DFT results

| crystal | symmetry | method | result |
|---|---|---|---|
| HfMo2N3 | Cm | PET-MAD-S 1.6 (machine-learned potential) | cell volume (24 atoms) 257.4 Å³; volume per atom 10.72 Å³ |
| Mg3PoSe2 | P63/mmc | r2SCAN+rVV10 | volume of the unit cell 274.7 Å³; number of formula units Z 2 |